formula & symmetry & functional & result \\
\hline
Sr2InVO6 & Fm-3m & r2SCAN & unit-cell volume 506.9 Å³; number of atoms in the cell 40; volume per atom 12.67 Å³ \\
ThPd2 & Cmcm & r2SCAN & unit cell volume (Z = 4) 248.6 Å³ \\
Ba$_2$CuCd$_4$Al$_3$ & P$\bar{4}$m2, #115 & MACE-MPA-0 (machine-learned potential) & conventional cell volume 259.1 Å³; number of formula units Z 1 \\
Ti$_2$CoRhAs$_2$ & Pm, #6 & r2SCAN & unit cell volume (24 atoms) 373.9 Å³; volume per atom 15.58 Å³ \\
ZrGe & P6$_3$/mmc, #194 & LDA & volume of the conventional unit cell (Z = 2) 77.45 Å³; volume per atom 19.36 Å³ \\
monoclinic Li$_3$InCl$_6$ & - & r2SCAN & conventional cell volume (20 atoms) 425.4 Å³ \\
Pb$_3$Ge$_2$Sn & I$\bar{4}$m2, #119 & AM05 & cell volume V (12 atoms) 413.5 Å³; volume per atom 34.46 Å³ \\
Zr$_4$InAl & P$\bar{6}$m2, #187 & r2SCAN & conventional cell volume 129.0 Å³; number of formula units Z 1 \\
PdSb & Pm$\bar{3}$m, #221 & r2SCAN & cell volume (Z = 1) 38.98 Å³; volume per atom 19.49 Å³ \\
BaInSb & Cmc2$_1$, #36 & rev-vdW-DF2 & volume of the conventional unit cell 464.2 Å³; number of formula units Z 4 \\
K$_3$Bi$_3$HfSe$_8$ & R$\bar{3}$m, #166 & r²SCAN+rVV10 & unit-cell volume (hexagonal axes) 1390 Å³; number of formula units Z 3 \\
beta-SnTe & - & PBEsol & conventional cell volume (Z = 4) 246.2 Å³; volume per atom 30.77 Å³ \\
MgI$_2$ & Ibam, #72 & HSE06 & unit cell volume 639.7 Å³; number of formula units Z 4 \\
FeCr2S4 & C2/m & r2SCAN & unit cell volume 189.8 Å³; number of atoms in the cell 14 \\
GaAlNAs & P3m1, #156 & PBEsol & volume of the conventional unit cell (4 atoms) 64.22 Å³ \\
H$_2$O & P4$_2$nm, #102 & LDA & cell volume 31.48 Å³; number of formula units Z 2 \\
Sr$_2$PdPtBi$_2$ & Pc, #7 & MACE-MPA-0 (machine-learned potential) & unit-cell volume (Z = 2) 351.4 Å³ \\
Ba3Ni2O4(PO4)2 & C2/m & r²SCAN+U & volume of the conventional unit cell (76 atoms) 1057 Å³ \\
La$_2$Ni$_4$AsPN$_2$ & Amm2, #38 & PBEsol & cell volume 275.5 Å³; number of atoms in the cell 20 \\
α-quartz SiO$_2$ & P3$_2$21, #154 & rigid-ion Morse (force field) & unit-cell volume 114.1 Å³; number of atoms in the cell 9 \\
LuPdCd & P$\bar{6}$2m, #189 & r2SCAN & unit-cell volume 185.3 Å³; number of atoms in the cell 9 \\
YBe$_2$(BO$_3$)$_2$(OH)·H$_2$O & P1, #1 & r²SCAN+rVV10 & unit cell volume (16 atoms) 147.4 Å³; volume per atom 9.210 Å³ \\
Sc$_3$PdSi$_2$ & Pnma, #62 & r2SCAN & volume of the conventional unit cell 455.5 Å³; number of atoms in the cell 24; volume per atom 18.98 Å³ \\
PbTiO2Te & P4/mmm & MACE-MPA-0+D3(BJ) (machine-learned potential) & cell volume V 90.24 Å³; number of formula units Z 1 \\
MgCdTe2 & P-4m2 & optB88-vdW & unit cell volume (4 atoms) 139.5 Å³ \\
PbSnBeSe$_3$ & P2$_1$/m, #11 & PBEsol & volume of the unit cell (12 atoms) 310.2 Å³ \\
KNaPt4S3Se3 & Cm & PBE & cell volume 580.8 Å³; number of formula units Z 2 \\
Cu4Ge2SSeTe4 & Cm & r²SCAN+D3(BJ)-ATM & volume of the conventional unit cell 576.9 Å³; number of formula units Z 2 \\
Sr2AlSbO6 & P4/mmm & HSE06 & volume of the conventional unit cell 118.0 Å³; number of atoms in the cell 10 \\
Gd$_3$ScS & Pm$\bar{3}$m, #221 & HSE06 & unit cell volume 153.1 Å³; number of formula units Z 1 \\
NaSr$_2$Nb$_4$Zn$_{12}$ & R3m, #160 & r²SCAN+rVV10 & unit cell volume (hexagonal axes, 57 atoms) 1109 Å³ \\
Ga$_5$AlN$_2$P$_4$ & P3m1, #156 & r2SCAN & volume of the unit cell 206.6 Å³; number of formula units Z 1; volume per atom 17.22 Å³ \\